DFT results

Task: estimate the r2SCAN+U result for Yb2FeSbO7 (space group Imma).
Answer: energy of formation -2.60 eV per atom

Task: estimate the r²SCAN result for PbZn4Se2Te3 (space group R3m).
Answer: energy of formation -0.56 eV per atom

Task: estimate the r²SCAN result for Ag15In4Sb (space group P4/mmm).
Answer: energy of formation -0.02 eV per atom

Q: What does r2SCAN+rVV10 give for hafnium molybdate (space group P-31c)?
A: The energy of formation is -2.56 eV per atom.

Q: What does r²SCAN give for beta-zinc molybdate?
A: The energy of formation is -1.98 eV per atom.
When ZnMoO4 (P-1) is measured, the formation enthalpy is -1139.7 kJ/mol.

Q: What does r²SCAN give for Ag2ZnGa (space group P4/mmm)?
A: The energy of formation is 0.04 eV per atom.

Q: What does r²SCAN give for Gd2Ir2Be (space group Immm)?
A: The energy of formation is -0.75 eV per atom.

Task: estimate the r²SCAN result for a random alloy of Ni0.5V0.5B (space group Cmcm).
Answer: energy of formation -0.48 eV per atom

Task: estimate the SOGGA result for ordered Cd0.2Mg0.2Zn0.6S0.4Te0.6 (space group Cm).
Answer: energy of formation -0.59 eV per atom

Q: What does r²SCAN give for ZrNbW (space group Imma)?
A: The energy of formation is -0.03 eV per atom.

Q: What does r2SCAN+rVV10 give for C12H12Cl12 (space group P-1)?
A: The energy of formation is -0.24 eV per atom.

Q: What does r²SCAN give for Ta2Au (space group P4_2/mnm)?
A: The energy of formation is -0.08 eV per atom.